At the r²SCAN+rVV10 shifted to the HSE06 gap level, monoclinic BiCsMgTe3 [P21/m] shows a refractive index at long wavelengths of 2.84, an electronic permittivity of 8.07, a refractive index at 589 nm of 3.50, a birefringence at long wavelengths of 0.335, a birefringence at 589 nm of 0.884 and an onset of direct absorption at 1 per μm of 2.25 eV. According to r²SCAN+U shifted to the HSE06 gap, MnOF [R-3m] has a refractive index at long wavelengths of 2.19, an electronic permittivity of 4.80, a refractive index at 589 nm of 2.49, a birefringence at long wavelengths of 0.158, a birefringence at 589 nm of 0.140 and an onset of direct absorption at 1 per μm of 2.32 eV. According to r²SCAN+rVV10 shifted to the HSE06 gap, monoclinic K3PmSe6Y2 [C2/m] has a refractive index at long wavelengths of 2.27, an electronic permittivity of 5.15, a refractive index at 589 nm of 2.41, a birefringence at long wavelengths of 0.122, a birefringence at 589 nm of 0.168 and a Abbe number of 11. According to r²SCAN+rVV10 shifted to the HSE06 gap, triclinic C7H7ClO4 [P-1] has a refractive index at long wavelengths of 1.77, an electronic permittivity of 3.12, a refractive index at 589 nm of 1.82, a birefringence at long wavelengths of 0.449, a birefringence at 589 nm of 0.502 and a Abbe number of 19. According to r²SCAN+rVV10 shifted to the HSE06 gap, triclinic C17H18O [P-1] has a refractive index at long wavelengths of 1.77, an electronic permittivity of 3.12, a refractive index at 589 nm of 1.81, a birefringence at long wavelengths of 0.302, a birefringence at 589 nm of 0.353 and a Abbe number of 22. According to r²SCAN shifted to the HSE06 gap, orthorhombic AuO4PdRb2 [Amm2] has a refractive index at long wavelengths of 2.61, an electronic permittivity of 6.84, a birefringence at long wavelengths of 2.090, a birefringence at 589 nm of 2.152 and an onset of direct absorption at 1 per μm of 1.35 eV. At the r²SCAN+rVV10 shifted to the HSE06 gap level, ThS2Cl2 [C2/m] shows a refractive index at long wavelengths of 2.05, an electronic permittivity of 4.21, a refractive index at 589 nm of 2.12, a birefringence at long wavelengths of 0.136, a birefringence at 589 nm of 0.152 and a Abbe number of 22. At the r²SCAN+rVV10 shifted to the HSE06 gap level, tetragonal BrI5Rb2Tc [I4mm] shows a refractive index at long wavelengths of 2.28, an electronic permittivity of 5.21, a refractive index at 589 nm of 2.84, a birefringence at long wavelengths of 0.073, a birefringence at 589 nm of 0.196 and an onset of direct absorption at 1 per μm of 2.04 eV. According to r²SCAN+rVV10 shifted to the HSE06 gap, rhombohedral CeRbTe2 [R-3m] has a refractive index at long wavelengths of 2.26, an electronic permittivity of 5.09, a refractive index at 589 nm of 2.39, a birefringence at long wavelengths of 0.124, a birefringence at 589 nm of 0.169 and an onset of direct absorption at 1 per μm of 3.18 eV. According to r²SCAN+rVV10 shifted to the HSE06 gap, triclinic C6H10N20O6 [P-1] has a refractive index at long wavelengths of 1.85, an electronic permittivity of 3.42, a refractive index at 589 nm of 1.95, a birefringence at long wavelengths of 0.551, a birefringence at 589 nm of 0.718 and an onset of direct absorption at 1 per μm of 2.95 eV. At the r²SCAN+U shifted to the HSE06 gap level, triclinic O24P6VW3 [P1] shows a refractive index at long wavelengths of 1.88, an electronic permittivity of 3.55, a refractive index at 589 nm of 1.97, a birefringence at long wavelengths of 0.047, a birefringence at 589 nm of 0.174 and an onset of direct absorption at 1 per μm of 1.63 eV. At the r²SCAN+rVV10 shifted to the HSE06 gap level, tetragonal Br5Cs4Rb [I4/mmm] shows a refractive index at long wavelengths of 1.62, an electronic permittivity of 2.61, a refractive index at 589 nm of 1.64, a birefringence at long wavelengths of 0.000, a birefringence at 589 nm of 0.000 and a Abbe number of 38. According to r²SCAN+U shifted to the HSE06 gap, orthorhombic perovskite O3ScV has a refractive index at long wavelengths of 2.25, an electronic permittivity of 5.06, a refractive index at 589 nm of 2.39, a birefringence at long wavelengths of 0.294, a birefringence at 589 nm of 0.436 and an onset of direct absorption at 1 per μm of 2.75 eV. According to r²SCAN shifted to the HSE06 gap, BaO2 [C2/c] has a refractive index at long wavelengths of 1.85, an electronic permittivity of 3.41, a refractive index at 589 nm of 1.87, a birefringence at long wavelengths of 0.078, a birefringence at 589 nm of 0.079 and a Abbe number of 43. When BaO2 (I4/mmm) is measured, the refractive index is 1.85 (at 589 nm, greatest principal value). According to r²SCAN+U shifted to the HSE06 gap, CsK2WF6 [P21/c] has a refractive index at long wavelengths of 1.51, an electronic permittivity of 2.27, a refractive index at 589 nm of 1.52, a birefringence at long wavelengths of 0.005, a birefringence at 589 nm of 0.005 and an onset of direct absorption at 1 per μm of 5.28 eV. According to r²SCAN shifted to the HSE06 gap, trigonal In2O9Ra3U [P-3m1] has a refractive index at long wavelengths of 2.03, an electronic permittivity of 4.14, a refractive index at 589 nm of 2.08, a birefringence at long wavelengths of 0.013, a birefringence at 589 nm of 0.015 and a Abbe number of 29. According to r²SCAN+rVV10 shifted to the HSE06 gap, monoclinic CaH4I2O10·4H2O [C2/c] has a refractive index at long wavelengths of 1.71, an electronic permittivity of 2.92, a refractive index at 589 nm of 1.73, a birefringence at long wavelengths of 0.069, a birefringence at 589 nm of 0.076 and a Abbe number of 40. According to r²SCAN+U shifted to the HSE06 gap, orthorhombic O3VZn [Pnma] has a refractive index at long wavelengths of 2.51, an electronic permittivity of 6.32, a refractive index at 589 nm of 2.74, a birefringence at long wavelengths of 0.354, a birefringence at 589 nm of 0.515 and an onset of direct absorption at 1 per μm of 2.36 eV. According to r²SCAN+U shifted to the HSE06 gap, triclinic Cr2O24P6SbTi3 [P1] has a refractive index at long wavelengths of 1.86, an electronic permittivity of 3.45, a refractive index at 589 nm of 1.92, a birefringence at long wavelengths of 0.068, a birefringence at 589 nm of 0.189 and an onset of direct absorption at 1 per μm of 1.84 eV. According to r²SCAN+rVV10 shifted to the HSE06 gap, Suzuki-phase Br8MgNa6 has a refractive index at long wavelengths of 1.70, an electronic permittivity of 2.88, a refractive index at 589 nm of 1.72, a Abbe number of 37, an onset of direct absorption at 1 per μm of 5.55 eV and a theoretical onset above band gap of 0.01 eV. At the r²SCAN+U shifted to the HSE06 gap level, triclinic CoCu2Mn3O24P6 [P1] shows a refractive index at long wavelengths of 2.01, an electronic permittivity of 4.03, a refractive index at 589 nm of 2.26, a birefringence at long wavelengths of 0.100, a birefringence at 589 nm of 0.208 and an onset of direct absorption at 1 per μm of 2.20 eV. According to r²SCAN shifted to the HSE06 gap, tetragonal Hf2O7Ra3 [I4/mmm] has a refractive index at long wavelengths of 2.00, an electronic permittivity of 4.00, a refractive index at 589 nm of 2.03, a birefringence at long wavelengths of 0.018, a birefringence at 589 nm of 0.019 and a Abbe number of 42. According to r²SCAN+U+rVV10 shifted to the HSE06 gap, orthorhombic BrCl5Tl2V [Imm2] has a refractive index at long wavelengths of 2.22, an electronic permittivity of 4.92, a refractive index at 589 nm of 2.47, a birefringence at long wavelengths of 0.066, a birefringence at 589 nm of 0.106 and an onset of direct absorption at 1 per μm of 2.32 eV. According to r²SCAN shifted to the HSE06 gap, tetragonal Cl5H4K [I41/a] has a refractive index at long wavelengths of 1.52, an electronic permittivity of 2.30, a refractive index at 589 nm of 1.53, a birefringence at long wavelengths of 0.026, a birefringence at 589 nm of 0.028 and a Abbe number of 48.